U$_{3}$BaK$_{4}$O$_{12}$ (space group Im$\bar{3}$m) by r²SCAN (remark: has imaginary modes) -> most imaginary phonon frequency -76 cm-1, highest phonon frequency 844 cm-1